With r²SCAN, we obtain for La4Pt2O (space group I4/mmm, No. 139) a color coordinate L* of 74, an a* (CIELAB colour) of -4, a color parameter b* of 18 and a CIELAB chroma C* of 19. Calculations on VB3 (space group R-3m, No. 166) with r²SCAN yield an interband contribution to ε_2 at 3 eV of 12 and an interband contribution to ε_2 at 5 eV of 9.2. Calculations on NaLa(SO4)2 (space group P-1, No. 2) with r²SCAN yield a ⟨V_Bader⟩(Na) of 8.8 Å³, a ⟨V_Bader⟩(La) of 17.5 Å³, a ⟨V_Bader⟩(S) of 3.4 Å³ and a ⟨V_Bader⟩(O) of 14.7 Å³. With r²SCAN, we obtain for ScAg3Zn4 (space group P4/mmm) an unscreened intraband plasma energy of 5.15 eV, a smallest eigenvalue of the unscreened plasma frequency tensor of 4.90 eV, a lowest plasmon frequency of 11.87 eV, a localised surface plasmon Q factor (−ε_1/ε_2) for 633 nm light of 0.28, a fraction of incident sunlight absorbed by an opaque specimen of 36 % and a light transmittance τ_v of a 10 nm layer of 30 %.